MgMnRu4Ga2 (P4/mmm), P4/mmm order with 67% unlike pairs / r2SCAN / total magnetic moment per atom 0.20 μ_B/atom
InRhPr (P-62m) / r2SCAN / resistivity ρ at 300 K 71.0 μΩ cm
NiCuLa$_{2}$Sb$_{2}$ (P-6m2) / r2SCAN / mass density 7.296 g/cm3 / avg. NN distance r$_{NN}$ 2.788 Å / lattice constant a 4.394 Å / lattice parameter c 8.762 Å / mean distance between the copper site and the 3 closest atoms 2.537 Å
ferroelectric orthorhombic ZrO$_{2}$ (100) with a fcc Ni (100) overlayer / r²SCAN+rVV10 with HSE06 band edges (remark: this method failed a lab check: a barrier's change between two metals on one substrate) / Schottky barrier height for electrons 1.36 eV / Schottky barrier height for holes 4.14 eV; vs expt.: Ni on ZrO2: Schottky barrier for electrons 3.2 eV (ALD film on (100) Si, internal photoemission), Schottky barrier for holes 3.76 eV (single crystal, (001) face, yttria-stabilised substrate, 0.5 monolayer Al at interface, XPS)